r²SCAN run on Hf3Fe (Immm) finished: N(E_F) with SOC = 0.65 per eV per atom, E_coh with spin-orbit coupling = 5.68 eV/atom
r²SCAN run on HfTiCSb (P-6m2) finished: magnitude of the Ti quadrupole coupling constant = 6.09 MHz, highest pure quadrupole resonance frequency of titanium = 1.31 MHz, electric field gradient V_zz at C = 0.15 ×10²¹ V/m², asymmetry parameter of the electric field gradient at C = 0.00